Simulation summary

LuNi4Au (space group F-43m) (double counting: fixed, kelvin: 600) was studied in PBEsol+DMFT at 600 K with a fixed double counting, paramagnetic, where its paramagnet's gap by DMFT equals 0.0 eV, its mass enhancement by DMFT equals 1.6, its electronic heat capacity coefficient γ by DMFT, per formula unit equals 20.5 mJ/(mol K²), its paramagnet's largest lasting local moment along one axis by DMFT equals 0.2 μB and its largest instantaneous local moment along one axis by DMFT equals 1.02 μB. Zr2CSi (space group Pmc21) was studied in r²SCAN+D3(BJ) (remark: doubtful: it includes the strain energy of another functional's geometry), where its formation energy equals -0.6 eV/atom. Within r²SCAN+rVV10, trigonal GeSbCl (space group P3m1, trigonal) is found to have a magnetic moment of 0.0 μB/atom. monoclinic W₃MoS₄Se₄ (space group Pm, monoclinic) (+0.75% strain applied along the [010] axis) was studied in HSE06@PBE, where its theoretical smallest direct gap equals 1.685 eV. Within GGA-PBEsol, cubic La₃ScN (space group Pm-3m, cubic) is found to have a theoretical band gap of 0.0 eV. Within GGA-PBE, tetragonal YbCuGeH (space group P4/nmm, tetragonal) is found to have a formation energy of -0.5 eV/atom. wurtzite SiGe (under biaxial strain of -0.8% in the (0001) plane) was studied in GGA-PBEsol, where its hole mass (harmonic mean over directions) equals 0.177 m_e, its shear modulus (Hill average) equals 57.81 GPa, its Young's modulus (Hill average) equals 141.8 GPa, its elastic constant C11 equals 175.0 GPa and its elastic constant C12 equals 50.51 GPa. K2PtC6Sb2 (space group P-3m1) was studied in r²SCAN, where its resistivity at 300 K of a square wire 8 nm wide in r2SCAN equals 30.5 μΩ cm. orthorhombic Zr₂I₃Cl (space group Pmn2₁, orthorhombic) was studied in HSE06 with spin-orbit coupling, where its excess of the least direct gap over the band gap by HSE06 with spin-orbit coupling equals 0.05 eV and its narrowing of HSE06's band gap by spin-orbit coupling equals 0.02 eV. monoclinic RhTeBr (space group P2/m, monoclinic) was studied in r²SCAN+rVV10, where its largest atomic moment equals 0.57 μB, its magnetisation equals 0.00 T, its size of the spin polarisation at Fermi level equals 0.0 % and its lead of parallel spins over the best other order equals -8.8 meV per magnetic atom. orthorhombic Au₂TlP₂ (space group Cmcm, orthorhombic) was studied in r²SCAN+rVV10, where its share of sunlight that a flat surface absorbs equals 50 %, its plasmonic quality −ε1/ε2 at 1064 nm equals 0.44, its reflectance at 1064 nm equals 61 %, its transmittance of daylight through a film 10 nm thick equals 34 % and its contrast of the reflectance between polarisations at 1064 nm equals 21 points. fluorite-type AuGa₂ was studied in GGA-PBEsol, where its lattice constant a equals 6.085 Å, its density equals 9.915 g/cm³, its mean distance to the nearest neighbour equals 2.635 Å, its shortest distance from Ga to its first shell of neighbours equals 2.635 Å and its longest distance from Ga to its first shell of neighbours equals 2.635 Å. Experimentally, AuGa2 (Fm-3m) has a = 6.075 Å (fluorite type).